BiBeCl$_{5}$ [P2$_{1}$/c, No. 14] by r2SCAN+rVV10 => cell volume V 706.7 Å³, number of atoms in the cell 28
YZr$_{3}$ [P4/mmm, No. 123] by HSE => cell volume V 102.9 Å³, number of atoms in the cell 4
SrInRuO5 [Pbam] by r²SCAN => cell volume V 439.0 Å³, number of formula units Z 4
Na2Cu2SeTe [P-6m2] by GGA-PBEsol => cell volume V 130.1 Å³, number of formula units Z 1
Fe$_{4}$HgBi$_{12}$ [Im$\bar{3}$, No. 204] by GGA-PBE => cell volume V (Z = 2) 912.9 Å³
RbKP$_{6}$ [P4/mcc, No. 124] by PET-MAD-S 1.6 (machine-learned potential) => cell volume V 522.1 Å³, number of formula units Z 2
LiHP$_{2}$O$_{6}$ [R32, No. 155] by PBE+D3 => cell volume V (hexagonal axes, Z = 3) 206.6 Å³
GeH$_{2}$ClI [Pna2$_{1}$, No. 33] by HSE06+D3 => cell volume V (Z = 8) 1057 Å³
Cd$_{3}$S$_{2}$Te [P3m1, No. 156] by DFT-LDA => cell volume V (6 atoms) 159.0 Å³
CoNi3Cu2Sn2 [Pm] by GGA-PBEsol => cell volume V 102.1 Å³, number of formula units Z 1, volume per atom 12.76 Å³
ordered PbS$_{0.5}$Se$_{0.5}$ [R$\bar{3}$m, No. 166] by SevenNet-l3i5 (machine-learned potential) => cell volume V (hexagonal axes, 12 atoms) 343.0 Å³
Ag3PS4 [Pmn21] by r²SCAN => cell volume V 343.5 Å³, number of atoms in the cell 16, volume per atom 21.47 Å³
InGaO$_{3}$ [R32, No. 155] by GGA-PBEsol => cell volume V (hexagonal axes, 30 atoms) 336.4 Å³
Au$_{2}$SbSe$_{3}$ [P$\bar{1}$, No. 2] by r2SCAN+rVV10 => cell volume V (Z = 2) 339.8 Å³
PbGe$_{5}$Si$_{2}$ [P3m1, No. 156] by r²SCAN => cell volume V (Z = 1) 192.3 Å³, volume per atom 24.03 Å³
LiV$_{2}$O$_{5}$F [Cm, No. 8] by r2SCAN+rVV10 => cell volume V 194.0 Å³, number of atoms in the cell 18
bcc barium by PET-OMAD-S (machine-learned potential) => cell volume V 116.3 Å³, number of atoms in the cell 2
SbNbBi$_{2}$I$_{2}$ [P$\bar{6}$m2, No. 187] by PBE+D3(BJ) => cell volume V 170.5 Å³, number of atoms in the cell 6
Zn4Se3S [P-43m] by HSE => cell volume V 178.6 Å³, number of formula units Z 1
CuPd$_{2}$ [I4/mmm, No. 139] by PET-OMAD-S (machine-learned potential) => cell volume V (6 atoms) 81.03 Å³
Na$_{2}$SnO$_{2}$ (sodium stannite) [P2$_{1}$/c, No. 14] by r2SCAN+rVV10 => cell volume V (20 atoms) 339.6 Å³
Sr2CuIrO6 [I4/m] by GGA-PBEsol => cell volume V 241.8 Å³, number of formula units Z 2
WMoC [R3m, No. 160] by SevenNet-l3i5 (machine-learned potential) => cell volume V (hexagonal axes, Z = 3) 114.9 Å³, volume per atom 12.77 Å³
CdSr$_{2}$MoO$_{5}$ [Immm, No. 71] by DFT-LDA => cell volume V 273.4 Å³, number of atoms in the cell 18
GaAl$_{3}$PSb$_{3}$ [R3m, No. 160] by r2SCAN+rVV10 => cell volume V (hexagonal axes) 645.0 Å³, number of formula units Z 3, volume per atom 26.87 Å³
Sr6GeO8 [Fm-3m] by GGA-PBEsol => cell volume V (60 atoms) 988.9 Å³
Sr$_{2}$Hg$_{4}$TlIn [R$\bar{3}$m, No. 166] by MACE-MPA-0 (machine-learned potential) => cell volume V (hexagonal axes) 684.8 Å³, number of atoms in the cell 24
La$_{5}$RhTe$_{4}$ [R$\bar{3}$m, No. 166] by r²SCAN => cell volume V (hexagonal axes) 1990 Å³, number of formula units Z 6
Sc$_{2}$InB$_{2}$N$_{5}$ [R$\bar{3}$m, No. 166] by PET-OMat-S (machine-learned potential) => cell volume V (hexagonal axes, Z = 3) 282.3 Å³
VZn$_{13}$ [C2/m, No. 12] by r²SCAN => cell volume V (28 atoms) 413.0 Å³
La$_{2}$AgPbSb$_{4}$ [P$\bar{4}$m2, No. 115] by LAK => cell volume V 250.4 Å³, number of formula units Z 1
ZnGaAlS$_{4}$ [I$\bar{4}$, No. 82] by MACE-MPA-0 (machine-learned potential) => cell volume V 302.8 Å³, number of formula units Z 2